crystal, space group, theory, result
monoclinic Ga7P2As3Sb2, "Cm, #8", WC, volume of the conventional unit cell (28 atoms) 665.0 Å³
rhombohedral SnPbSeTe, "R3m, #160", DFT (PBEsol), volume of the conventional unit cell (hexagonal axes) 356.5 Å³; number of formula units Z 3; volume per atom 29.70 Å³
hexagonal CrNbSi, "P-62m, #189", DFT (PBEsol), volume of the conventional unit cell (Z = 3) 123.1 Å³; volume per atom 13.68 Å³
orthorhombic neptunium diantimonide, "Cmce, #64", SevenNet-l3i5 (machine-learned potential), volume of the conventional unit cell 652.4 Å³; number of formula units Z 8; volume per atom 27.18 Å³
calcite-type cadmium carbonate, -, DFT (PBEsol), "volume of the conventional unit cell (hexagonal axes, 30 atoms) 342.3 Å³"
CoPd2Te4, C2/m, r2SCAN meta-GGA, volume of the conventional unit cell (Z = 2) 314.2 Å³; volume per atom 22.44 Å³
InGa4N5, Imm2, DFT (PBEsol), volume of the conventional unit cell 242.2 Å³; number of formula units Z 2
monoclinic ordered BeZnTe0.5S1.5, "Cm, #8", DFT (PBEsol), volume of the conventional unit cell (16 atoms) 294.5 Å³
LiClO4, Pnma, rVV10, volume of the conventional unit cell 283.0 Å³; number of atoms in the cell 24; volume per atom 11.79 Å³
AgHg2GaSe3S, Cm, PET-OMat-S+D3(BJ) (machine-learned potential), volume of the conventional unit cell 417.0 Å³; number of atoms in the cell 16
tetragonal ZnBa3N2O, "P4/mmm, #123", MACE-MPA-0+D3(BJ) (machine-learned potential), volume of the conventional unit cell (7 atoms) 153.1 Å³
full-Heusler AlCo2Cr, -, PET-OMat-S (machine-learned potential), volume of the conventional unit cell 185.7 Å³; number of formula units Z 4
PbTa2S2, P-3m1, r2SCAN+rVV10, volume of the conventional unit cell 104.2 Å³; number of formula units Z 1
FePd3Ni4, Immm, PET-OMat-S (machine-learned potential), volume of the conventional unit cell 203.4 Å³; number of atoms in the cell 16
MgInBi, F-43m, PET-OMat-S (machine-learned potential), volume of the conventional unit cell (12 atoms) 362.9 Å³
silicon, -, r2SCAN meta-GGA, volume of the conventional unit cell (8 atoms) 161.0 Å³